First-principles data

r2SCAN with HSE06 band edges gives a La_Sr center in BaSr2O3 (barium strontium oxide) (Immm, no. 71) a (+/0) level relative to the valence band maximum of 3.92 eV and a (+/0) level's depth below the conduction band minimum of 0.01 eV.